DFT results

At the r2SCAN+rVV10 with HSE06 band edges level, monoclinic ZnSiO3 (110) deposited on cubic HfO2 (111) shows a hole barrier from ZnSiO3 into HfO2 of -1.22 eV and an electron barrier from HfO2 into ZnSiO3 of -1.10 eV.